At the HSE06 level, orthorhombic CuTbBaSeS2 (space group Pnma, no. 62) (remark: 4f levels left out) shows a calculated bandgap energy of 1.95 eV.
According to r²SCAN, orthorhombic In2RuY3 (space group Cmmm, no. 65) has a n(Y 4d) per atom summed over filled states of 2.1, a centroid of the occupied Y 4d PDOS (E_F = 0) of -2.05 eV, a n(Ru 4d) per atom summed over filled states of 7.4, a centroid of the occupied Ru 4d PDOS (E_F = 0) of -1.89 eV, a n(In 5s) per atom summed over filled states of 1.1 and a centroid of the occupied In 5s PDOS (E_F = 0) of -5.92 eV.
According to r2SCAN+rVV10, orthorhombic BiK4F (space group Cmcm, no. 63) has a main component V_zz of the EFG tensor at Bi of -12.1 ×10²¹ V/m², an EFG asymmetry parameter η at the Bi site of 0.38, a Bi quadrupolar coupling constant C_Q (absolute value) of 123 MHz, a highest ν_NQR(Bi) of 20.3 MHz, a main component V_zz of the EFG tensor at F of 1.44 ×10²¹ V/m² and an EFG asymmetry parameter η at the F site of 0.31.
According to r2SCAN+U shifted to the HSE06 gap, Ba3CoMn2O9 (space group C2/m) has a static refractive index n(0) of 2.32, an ion-clamped dielectric constant of 5.36, an index of refraction n for 589 nm light of 2.44, a long-wavelength Δn of 0.171, a 589 nm birefringence of 0.215 and a V_d of 12.
At the r2SCAN with HSE06 band edges level, a N substitutional on O in monoclinic ReNa3Rb2O6 (space group C2/m, no. 12) (Wyckoff position 8j (0.22, 0.37, 0.7)) shows a trap depth E_c − E_t (+3/+2) of 3.47 eV, a trap level E_t − E_v (+2/+1) of 1.61 eV, a trap depth E_c − E_t (+2/+1) of 1.93 eV, a trap level E_t − E_v (+1/0) of 1.93 eV and a trap depth E_c − E_t (+1/0) of 1.61 eV.
At the r²SCAN level, monoclinic Zr2HfCo6Si6 (space group C2/m, no. 12) (under +5.4% shear between [010] and [001]) shows an average nearest-neighbour interatomic distance of 2.336 Å, a distance from silicon to the closest atom in its first coordination shell of 2.215 Å and a longest Si bond length in the first coordination shell of 2.354 Å.
At the r2SCAN+rVV10 level, cubic zinc sulfide (110) on a silicon carbide (110) (F-43m) substrate shows a work of separation W_sep of 1.63 J/m^2, a closest atomic contact across the interface of 1.87 Å and an interface dipole barrier of -0.43 eV.
At the r²SCAN level, orthorhombic AuPt3La4 (space group Pmm2, no. 25) shows a hyperbolic spectral bandwidth Δ(ħω) of 0.00 eV and an average imaginary part of the interband relative permittivity (800–2500 nm) of 20.
At the PBE0 level, tetragonal SrC2 (space group I4/mmm) (-0.5% biaxial strain in the (100) plane) shows a calculated bandgap energy of 3.59 eV.
According to r2SCAN+U, orthorhombic UCrO4 (space group Pbcn, no. 60) has a shear modulus μ of 73.6 GPa, a Young's modulus of elasticity of 196 GPa, a Poisson's coefficient ν of 0.33, a ρ of 8.00 g/cm3, an inverse volume compressibility of 194 GPa and an elastic anisotropy index Aᵁ of 0.32.
At the HSE06 level, C2H8Br2Si2 (space group Pbca) shows a calculated bandgap energy of 5.97 eV.
At the r²SCAN level, Sr2Al2GeO7 (space group P21) (at 600 K) shows a lattice contribution to the thermal conductivity parallel to a of 1.6 W m⁻¹ K⁻¹, a κ_L,b of 2.2 W m⁻¹ K⁻¹ and a LTC along the c-axis of 2.1 W m⁻¹ K⁻¹.
At the r²SCAN level, hexagonal Mo2MgCuN2 (space group P63/mmc, no. 194) (remark: the magnetic order is undecided) shows a maximum local magnetic moment of 0.15 Bohr magnetons, a magnetization of 0.00 T, a modulus of the electron spin polarization P(E_F) of 0.00 % and an energy change from FM to the most stable non-FM ordering of -0.5 meV per magnetic atom.
At the r2SCAN+rVV10 with HSE06 band edges level, ML MoSSe (Se side down) contacted by zinc(0001) (remark: this method failed a lab check: a barrier's change between two contacts, against spectra) shows a Φ_Bn of 0.633 eV and a Φ_Bp of 1.315 eV.
According to r2SCAN+U, the (210) surface of cubic RbNiF3 (space group Pm-3m) (ending in 0.5 F (out of NiF2) over RbF0.5 (out of RbF) and NiF2, from the bulk band edges) has an E_vac − E_VBM of 6.98 eV.
At the r²SCAN level, β-CuSCN (space group P63mc, no. 186) shows a peak center of the strongest Raman line of 2197 cm⁻¹, an area percentage of the strongest Raman peak of 52, a Raman scattering efficiency of the most intense mode of 3400 ×10⁻⁹ per cm per sr, a total Raman scattering efficiency S of 6400 ×10⁻⁹ per cm per sr and a directionally averaged high-frequency permittivity of 4.59.